Hf₃CN₂ [P3̄m1, trigonal] was studied in PBEsol, where its c-axis Drude plasma frequency equals 7.564 eV, its direction-averaged ρλ equals 8.460 10⁻¹⁶ Ω m², its resistivity–mean free path product in the basal plane equals 8.394 10⁻¹⁶ Ω m², its c-axis resistivity–mean free path product equals 8.596 10⁻¹⁶ Ω m², its Poisson's ratio (Voigt–Reuss–Hill average) equals 0.221 and its polycrystalline longitudinal elastic wave velocity vl equals 6.156 km/s. Within r2SCAN, BaSrAuGa [R3m, rhombohedral] (in the BaSrIrGa lattice) (remark: doubtful) is found to have a c-axis Drude plasma frequency of 1.200 eV and a c-axis resistivity–mean free path product of 75.35 10⁻¹⁶ Ω m².